DFT results

formula & space group & case & method & minimum optical phonon frequency ω_min at the Γ point (imaginary modes negative) [cm⁻¹] & orientation-averaged phonon thermal conductivity at 300 K [W/m·K] & in-plane (⊥ c) lattice thermal conductivity at 300 K [W/m·K] & phonon thermal conductivity along the c-axis at 300 K [W/m·K] & average κL at 300 K (isotopically pure) [W/m·K] \\
\hline
InAlP2 & P-4m2 & -1.2% uniaxial strain along [100] & DFT-PBEsol & 95.32 & 34.08 & 37.23 & 27.78 & 34.17 \\